Computed values

| Formula | Symmetry | Method | Result |
|---|---|---|---|
| CuHf5Te2Ti | No. 38 | DFT (r2SCAN) | mean distance from Ti to its 11 nearest neighbours 3.103 Å |
| C7H12O6 | P21 | r²SCAN+rVV10 | mean Bader charge (C) 0.59 e; mean Bader charge (H) 0.25 e; mean Bader charge (O) -1.19 e |